Calculated properties

CsCeBeSe₄ [P2₁/m] by r2SCAN+rVV10 => distance to the convex hull 57 meV/atom, cohesion energy 4.23 eV atom⁻¹, electronic density of states at the Fermi level N(E_F) 0.29 per eV per atom, Sommerfeld constant without mass enhancement 4.83 mJ/(mol K²), D_calc 5.08 g/cm^3
Ag₂In₄Sn [Cm] by r2SCAN => distance to the convex hull 119 meV/atom, cohesion energy 2.59 eV atom⁻¹, electronic density of states at the Fermi level N(E_F) 0.41 per eV per atom, Sommerfeld constant without mass enhancement 6.72 mJ/(mol K²), D_calc 7.49 g/cm^3, energy of formation including the spin-orbit interaction 0.062 eV atom⁻¹
Nb2C3 [Cmcm], on the lattice of Nb2B3 by PBEsol+DMFT => Sommerfeld coefficient 5.285 mJ/(mol K²)
IrCo₅ [Cm] by PBEsol+DMFT => Sommerfeld coefficient 72.66 mJ/(mol K²)
Ba₂Mn₂FeCoP₄ [C222] by PBEsol+DMFT => Sommerfeld coefficient 23.24 mJ/(mol K²)
YNbSe₄ [C2/c], -2% (010) biaxial strain by PBEsol+DMFT => Sommerfeld coefficient 0.294 mJ/(mol K²)
ZrMoZn₄ [F4̄3m] by r2SCAN => distance to the convex hull 6 meV/atom, cohesion energy 3.10 eV atom⁻¹, electronic density of states at the Fermi level N(E_F) 0.38 per eV per atom, Sommerfeld constant without mass enhancement 5.34 mJ/(mol K²), D_calc 8.31 g/cm^3
Mg₂CuGe₂ [C2/m] by r2SCAN => distance to the convex hull 72 meV/atom, cohesion energy 3.17 eV atom⁻¹, electronic density of states at the Fermi level N(E_F) 0.24 per eV per atom, Sommerfeld constant without mass enhancement 2.85 mJ/(mol K²), D_calc 4.87 g/cm^3
TiGaSi [Cmcm], +1.2% (001) biaxial strain by PBEsol+DMFT => Sommerfeld coefficient 4.149 mJ/(mol K²)
CrB-type NbB [Cmcm] by PBEsol+DMFT => Sommerfeld coefficient 1.266 mJ/(mol K²); vs measured: Sommerfeld coefficient = 1.55 mJ/(mol K²)
Ca2TiPd3Sb4 [P-4m2] by r2SCAN => distance to the convex hull 69 meV/atom, cohesion energy 3.89 eV atom⁻¹, electronic density of states at the Fermi level N(E_F) 0.28 per eV per atom, Sommerfeld constant without mass enhancement 6.7 mJ/(mol K²), D_calc 6.77 g/cm^3, energy of formation including the spin-orbit interaction -0.754 eV atom⁻¹
amorphous Al53Si28Li11Sr8 oxide by r2SCAN+rVV10 (remark: a learned potential made the glass) => vibrational entropy S_vib at 300 K 1.79 k_B per atom, vibrational zero-point energy 91.5 meV/atom
CsSH [I4/m] by r2SCAN+rVV10 => S_vib at 50 K 21.6 J/(mol K), S_vib at 100 K 47.7 J/(mol K), S_vib at 200 K 81.6 J/(mol K), S_vib at 298 K 104.4 J/(mol K), S_vib at 600 K 148.2 J/(mol K), S_vib at 1000 K 182.4 J/(mol K)
NiCo₂CuAl₄ [R3̄m] by PBEsol+DMFT => Sommerfeld coefficient 12.960 mJ/(mol K²)
NiAs-type VS [P63/mmc], at 5 GPa by PBEsol+DMFT => Sommerfeld coefficient 5.786 mJ/(mol K²)
ZrTeS₂ [P2₁/m] by r2SCAN+rVV10 => S_vib at 50 K 12.8 J/(mol K), S_vib at 100 K 40.0 J/(mol K), S_vib at 200 K 88.8 J/(mol K), S_vib at 298 K 123.6 J/(mol K), S_vib at 600 K 190.4 J/(mol K), S_vib at 1000 K 240.4 J/(mol K)
ThNi5 [P6/mmm] by r2SCAN, harmonic => ratio of upper to lower edge energy of the lowest-energy phonon gap with the r2SCAN meta-GGA (taken as 1 if gapless) 1, r2SCAN ZPE 32.1 meV/atom, DFT (r2SCAN) vibrational entropy at T = 298 K 197.4 J/(mol K)
Nb₈Fe [Fmmm] by r2SCAN => distance to the convex hull 55 meV/atom, cohesion energy 6.19 eV atom⁻¹, electronic density of states at the Fermi level N(E_F) 1.07 per eV per atom, Sommerfeld constant without mass enhancement 22.68 mJ/(mol K²), D_calc 8.53 g/cm^3
Mg₂Au₉Zn [P4/mmm] by r2SCAN => distance to the convex hull 23 meV/atom, cohesion energy 3.27 eV atom⁻¹, electronic density of states at the Fermi level N(E_F) 0.30 per eV per atom, Sommerfeld constant without mass enhancement 8.4 mJ/(mol K²), D_calc 15.27 g/cm^3, energy of formation including the spin-orbit interaction -0.307 eV atom⁻¹
amorphous C38Si37H25 at 1.793 g/cm³ by r2SCAN+rVV10 (remark: a learned potential made the glass) => vibrational entropy S_vib at 300 K 1.100 k_B per atom, vibrational zero-point energy 140 meV/atom
Pd₄Cu₄Zn [I4/mmm] by r2SCAN => distance to the convex hull 56 meV/atom, cohesion energy 3.92 eV atom⁻¹, electronic density of states at the Fermi level N(E_F) 0.31 per eV per atom, Sommerfeld constant without mass enhancement 6.57 mJ/(mol K²), D_calc 10.4 g/cm^3
CaAgSi2 [Cmcm] by a learned potential, harmonic, on a structure that the potential relaxed and DFT didn't => upper edge divided by lower edge of the lowest-frequency gap in the phonon spectrum computed with a machine-learning force field (1 without a gap) 1.11, E_ZP (ML potential) 36.5 meV/atom, vibrational entropy at 298 K from a machine-learning potential 124.0 J/(mol K)
KLuCuS₃ [Cmcm] by r2SCAN => distance to the convex hull 67 meV/atom, cohesion energy 4.45 eV atom⁻¹, electronic density of states at the Fermi level N(E_F) 0.56 per eV per atom, Sommerfeld constant without mass enhancement 7.86 mJ/(mol K²), D_calc 4.52 g/cm^3
CaNiGa₆ [P4/mmm] by PBEsol+DMFT => Sommerfeld coefficient 5.040 mJ/(mol K²)